First-principles data

Calculations on TiVS$_4$ in #109 with GGA-PBEsol yield a cell volume (24 atoms) of 426.6 Å³.